First-principles data

rhombohedral indium oxide, Zn dopant on an In site, in the growth that favours it most / r2SCAN with HSE06 band edges / ΔEf(q = +1) with the Fermi energy at the VBM 2.37 eV / ΔEf(q = 0) with the Fermi energy at the VBM 2.10 eV / ΔEf(q = -1) with the Fermi energy at the VBM 3.27 eV
CaSeSrTe (space group R3m), Li dopant on a Sr site, in the growth that favours it most / r2SCAN+rVV10 with HSE06 band edges (remark: further charges may be stable) / ΔEf(q = 0) with the Fermi energy at the VBM 1.02 eV / ΔEf(q = -1) with the Fermi energy at the VBM 1.40 eV
AsCaMgSbSr (space group Cmc2₁), Li dopant on a Sr site, in the growth that favours it most / r2SCAN+rVV10 with HSE06 band edges / ΔEf(q = 0) with the Fermi energy at the VBM 2.29 eV / ΔEf(q = -1) with the Fermi energy at the VBM 2.34 eV
calcium indium sulfide (space group Cccm), F dopant on a S site, site 8l at 0.21 0.93 0, in the growth that favours it most / r2SCAN with HSE06 band edges (remark: further charges may be stable) / ΔEf(q = +1) with the Fermi energy at the VBM -0.39 eV / ΔEf(q = 0) with the Fermi energy at the VBM 1.80 eV / ΔEf(q = -1) with the Fermi energy at the VBM 3.87 eV
Mg3TeO6 (space group R3), F on O's site, site 9b at 0.05 0.37 0.28, in the growth that favours it most / r2SCAN with HSE06 band edges / ΔEf(q = +1) with the Fermi energy at the VBM -2.13 eV / ΔEf(q = 0) with the Fermi energy at the VBM 1.71 eV / ΔEf(q = -1) with the Fermi energy at the VBM 5.87 eV
Al₂Ca₅P₆ (space group Pbam), vacant Al site, in the growth that favours it most / r2SCAN with HSE06 band edges / ΔEf(q = +3) with the Fermi energy at the VBM 2.31 eV / ΔEf(q = +2) with the Fermi energy at the VBM 2.38 eV / ΔEf(q = +1) with the Fermi energy at the VBM 2.08 eV / ΔEf(q = -1) with the Fermi energy at the VBM 3.18 eV
CuGaSe₃Zn (space group Cm), vacant Se site, site 2a at 0.5 0 0.76, in the growth that favours it most / r2SCAN with HSE06 band edges (remark: further charges may be stable) / ΔEf(q = +2) with the Fermi energy at the VBM 1.78 eV / ΔEf(q = 0) with the Fermi energy at the VBM 2.12 eV
ZnSeO3 (space group Pnma), interstitial Zn, in the growth that favours it most / r2SCAN with HSE06 band edges (remark: further charges may be stable) / ΔEf(q = +1) with the Fermi energy at the VBM 2.16 eV / ΔEf(q = 0) with the Fermi energy at the VBM 5.42 eV